formula, space group, method, remark, result
D022 NbGa3, -, r2SCAN, -, unit-cell volume 125.4 Å³; number of formula units Z 2
VCo3Ni4, I4/mmm, r2SCAN, doubtful, unit-cell volume 173.5 Å³; number of atoms in the cell 16
MgZn2-type PrOs2, -, r2SCAN, -, unit-cell volume 227.6 Å³; number of formula units Z 4; volume per atom 18.97 Å³
LiNbO3-type InFeO3, R3c, PBEsol, not the ground state; doubtful, unit-cell volume (hexagonal axes) 320.1 Å³; number of atoms in the cell 30
Nb7Sn, I4/mmm, MACE-MPA-0 (machine-learned potential), -, unit-cell volume (Z = 2) 296.5 Å³; volume per atom 18.53 Å³
SbAs3Te6, P21/m, r2SCAN, -, unit-cell volume (Z = 2) 654.1 Å³
TiGaGe, Cmcm, r2SCAN, -, unit-cell volume (12 atoms) 189.8 Å³; volume per atom 15.82 Å³
Zr5MoRh4, P4/mmm, r2SCAN, -, unit-cell volume 178.3 Å³; number of atoms in the cell 10